Within r2SCAN+rVV10, VSn4S8Se2 [P3m1] (remark: another spin order may be lower) is found to have a total magnetic moment per formula unit of 1.02 μB.
Within r2SCAN+U+rVV10, TlVO3 [P2_1/m] is found to have a total magnetic moment per formula unit of 0.00 μB.
LiGeSbSe3 [P1] was studied in r2SCAN+rVV10, where its total magnetic moment per formula unit equals 0.00 μB.
quaternary Heusler MnCoNiSn was studied in r2SCAN meta-GGA, where its total magnetic moment per formula unit equals 5.97 μB.
Within r2SCAN meta-GGA, HfTc3O8 [Cm] is found to have a total magnetic moment per formula unit of 0.00 μB.
Within revTPSS, NiRhCo2 [P3m1] (remark: another spin order may be lower) is found to have a total magnetic moment per formula unit of 4.79 μB.
CaNi6Zn6 [Immm] was studied in r2SCAN meta-GGA, where its total magnetic moment per formula unit equals 0.00 μB.
In3WO6 [Pm] was studied in r2SCAN meta-GGA, where its total magnetic moment per formula unit equals 0.00 μB.
Within DFT (PBE), CaCu5-type YNi5 is found to have a total magnetic moment per formula unit of 1.45 μB.
Within r2SCAN meta-GGA, Fe3P [I-4] is found to have a total magnetic moment per formula unit of 7.0 μB.
Within r2SCAN+rVV10, MgMn4Te5 [P6_3/mmc] is found to have a total magnetic moment per formula unit of 0.00 μB.
Within r2SCAN meta-GGA, RbC8 [Pmmm] is found to have a total magnetic moment per formula unit of 0.00 μB.
Cs5Rb4AuO [Cmcm] was studied in r2SCAN meta-GGA (remark: the magnetic order is undecided), where its total magnetic moment per formula unit equals 0.19 μB.
Ag23S8Br8Cl [Pm] was studied in r2SCANh, where its total magnetic moment per formula unit equals 0.00 μB.
Within r2SCAN meta-GGA, Cd2FeGaO5 [Cc] is found to have a total magnetic moment per formula unit of 0.00 μB.
Bi5S7 [C2/m] was studied in r2SCAN meta-GGA, where its total magnetic moment per formula unit equals 0.00 μB.
Within DFT (PBE), BaIr2Ge2 [I4/mmm] is found to have a total magnetic moment per formula unit of 0.00 μB.
Within r2SCAN+rVV10, La2MgSnTe6 [C2/m] is found to have a total magnetic moment per formula unit of 0.00 μB.
Within r2SCAN+U, FrFeF3 [Ama2] is found to have a total magnetic moment per formula unit of 0.00 μB.
Within HSE06 hybrid DFT, La2ZnNiO6 [P21/c] is found to have a total magnetic moment per formula unit of 0.00 μB.
CuBi [P3] was studied in DFT-LDA, where its total magnetic moment per formula unit equals 0.00 μB.
Within r2SCAN meta-GGA, BaMgSiO4 [P6_3] is found to have a total magnetic moment per formula unit of 0.00 μB.
Mn6Ga2SnSi3 [Cmmm] was studied in DFT (PBEsol) (remark: another spin order may be lower), where its total magnetic moment per formula unit equals 10.07 μB.
Within PW91, TaCo2Cu [P3m1] (remark: another spin order may be lower) is found to have a total magnetic moment per formula unit of 2.94 μB.
MgBeSi [P4/nmm] was studied in r2SCAN meta-GGA, where its total magnetic moment per formula unit equals 0.00 μB.
Within r2SCAN+rVV10, CuGe2Sb2 [P4/mmm] is found to have a total magnetic moment per formula unit of 0.00 μB.
Within r2SCAN+rVV10, Ta2VSe6 [C2/m] is found to have a total magnetic moment per formula unit of 0.00 μB.
MnPdP [P4/nmm] was studied in r2SCAN meta-GGA, where its total magnetic moment per formula unit equals 2.04 μB.
Mg7B [I4/mmm] was studied in r2SCAN meta-GGA, where its total magnetic moment per formula unit equals 0.00 μB.
V7Cr2B2C7 [Cmmm] was studied in DFT (PBE), where its total magnetic moment per formula unit equals 0.00 μB.
ZrFe2In [P4/mmm] was studied in r2SCAN+SOC (remark: another spin order may be lower), where its total magnetic moment per formula unit equals 3.03 μB.
NiZrF6 [R-3] was studied in HSE06 hybrid DFT (remark: other calculations of this phase find no net moment), where its total magnetic moment per formula unit equals 2.0 μB.